DFT results

MgHgSn2P4 (I-4) | r2SCAN+rVV10 | vibrational entropy at 50 K: 40.8 J/(mol K) | vibrational entropy at 100 K: 94.4 J/(mol K) | vibrational entropy at 200 K: 186.4 J/(mol K) | vibrational entropy at 298 K: 253.6 J/(mol K) | vibrational entropy at 600 K: 385.6 J/(mol K) | vibrational entropy at 1000 K: 485.6 J/(mol K)